DFT-PBEsol predicts that Zr₄Ge₃Sn (space group P3m1) has a unit cell volume of 170.7 Å³, a number of atoms in the cell of 8 and a volume per atom of 21.33 Å³.
rev-vdW-DF2 predicts that beryllium bromide (space group P3m1) has a unit cell volume of 71.76 Å³ and a number of atoms in the cell of 3.
AM05 gives Au₂BiScO₄ (space group P3̄m1) a unit cell volume of 127.3 Å³ and a number of atoms in the cell of 8.
PBEsol+SOC predicts that rubidium hexachloroplumbate (space group Fm3̄m) has a unit cell volume (36 atoms) of 1062 Å³ and a volume per atom of 29.51 Å³.
DFT-r2SCAN gives sodium sulphate (space group C2) a unit cell volume (14 atoms) of 196.3 Å³ and a volume per atom of 14.02 Å³.
MACE-MPA-0 (machine-learned potential) predicts that TaMo3 (space group Pm-3m) has a unit cell volume of 68.15 Å³, a number of formula units Z of 1 and a volume per atom of 17.04 Å³.
PBE+U gives FeRhO₃ (space group R3c) a unit cell volume (hexagonal axes, Z = 6) of 320.1 Å³.
BEEF-vdW gives K2Zn(CN)4 (space group Fd-3m) a unit cell volume of 2068 Å³ and a number of formula units Z of 8.
DFT-PBE gives HfZrN₂ (space group C2/m) a unit cell volume of 191.1 Å³ and a number of atoms in the cell of 16.
DFT-r2SCAN predicts that BaLaS₂ (space group R3̄m) has a unit cell volume (hexagonal axes, 12 atoms) of 344.4 Å³.
DFT (LDA) gives CdMg₅Te₆ (space group P3m1) a unit cell volume of 387.1 Å³ and a number of atoms in the cell of 12.
HSEsol gives RbCu₁₅ZnBe₇Ge₈Te₃₂ (space group P1) a unit cell volume of 1653 Å³ and a number of atoms in the cell of 64.